{"formula": "PdInTe4", "sg": "P-1, no. 2", "xc": "r2SCAN+rVV10", "net magnetic moment [μB/atom]": 0.00}
{"formula": "VFe2Ru", "sg": "F-43m, no. 216", "xc": "r2SCAN", "log moment slope with log volume": 1.53, "hydrostatic bulk modulus [GPa]": 196}
{"formula": "SrPd2In", "sg": "Pmmn, no. 59", "xc": "WC", "remark": "doubtful: it includes the strain energy of another functional's geometry", "energy relative to the P63/mmc structure [meV/atom]": 4.10}
{"formula": "Ti6NiAl2", "sg": "P-62m, no. 189", "xc": "r2SCAN", "wavelength (dip in reflectance) [nm]": 420, "reflectance (dip in reflectance) [%]": 49}